We ran derived from a calculation of effective masses (r2SCAN on HSE06+D3's structure, without spin-orbit coupling) on KSbI₄ (C2/m, monoclinic) and found that its average in-plane hole effective mass (r2SCAN) is 0.72 m_0.